Simulation summary

formula, symmetry, method, local spin moment on Ir [μ_B]
B2 LuIr, #221, DFT-LDA, 0.00